Q: What does r2SCAN meta-GGA give for CaRhAl (space group Pnma)?
A: The colour CIELAB (L*) is 82, the colour CIELAB (a*) is -1, the colour CIELAB (b*) is 1 and the colour CIELAB (C*) is 2.